Computed values

[HSE06 + spin-orbit coupling] rhombohedral SrSiF₆ (space group R3̄m, No. 166), electrons as charge carriers: Seebeck coefficient α for a doping density of 1e+18/cm³ at 600 K = -495 μV/K, Seebeck coefficient α for a doping density of 1e+19/cm³ at 600 K = -300 μV/K, Seebeck coefficient α for a doping density of 1e+20/cm³ at 600 K = -125 μV/K
[r²SCAN + spin-orbit coupling] Zr(AsO4)F (space group C2/m), electrons: Seebeck coefficient α for a doping density of 1e+18/cm³ at 600 K = -774 μV/K, Seebeck coefficient α for a doping density of 1e+19/cm³ at 600 K = -576 μV/K, Seebeck coefficient α for a doping density of 1e+20/cm³ at 600 K = -379 μV/K, Seebeck coefficient α for a doping density of 1e+21/cm³ at 600 K = -192 μV/K
[HSE06 + spin-orbit coupling] chalcopyrite MgSnP₂, hole transport: Seebeck coefficient α for a doping density of 1e+18/cm³ at 600 K = 648 μV/K, Seebeck coefficient α for a doping density of 1e+19/cm³ at 600 K = 451 μV/K, Seebeck coefficient α for a doping density of 1e+20/cm³ at 600 K = 266 μV/K, Seebeck coefficient α for a doping density of 1e+21/cm³ at 600 K = 112 μV/K
[HSE06 + spin-orbit coupling] Y3InC (space group Pm-3m), electrons: Seebeck coefficient α for a doping density of 1e+18/cm³ at 600 K = -32 μV/K, Seebeck coefficient α for a doping density of 1e+19/cm³ at 600 K = -34 μV/K, Seebeck coefficient α for a doping density of 1e+20/cm³ at 600 K = -52 μV/K, Seebeck coefficient α for a doping density of 1e+21/cm³ at 600 K = -56 μV/K
[HSE06 + spin-orbit coupling] rhombohedral BiSbTe₃ (space group R3m, No. 160), electrons as charge carriers: Seebeck coefficient α for a doping density of 1e+18/cm³ at 600 K = 9 μV/K, Seebeck coefficient α for a doping density of 1e+19/cm³ at 600 K = -70 μV/K, Seebeck coefficient α for a doping density of 1e+20/cm³ at 600 K = -88 μV/K
[r²SCAN + spin-orbit coupling] ScH3 (space group Fm-3m), holes (remark: The undoped crystal's own electrons and holes change the coefficient by 10 μV/K or more up to 10²¹ per cm³ at 300 K, up to 10²¹ at 600 K and up to 10²¹ at 900 K, and the second set's often at heavier doping and lower temperature too. Those values, of which some even have their sign reversed, hang on the overlap, and on giving electrons and holes the same relaxation time. r2SCAN can close a real gap. HSE06 gives these bands no gap): Seebeck coefficient α for a doping density of 1e+18/cm³ at 600 K = -9 μV/K, Seebeck coefficient α for a doping density of 1e+19/cm³ at 600 K = -9 μV/K, Seebeck coefficient α for a doping density of 1e+20/cm³ at 600 K = -8 μV/K, Seebeck coefficient α for a doping density of 1e+21/cm³ at 600 K = 3 μV/K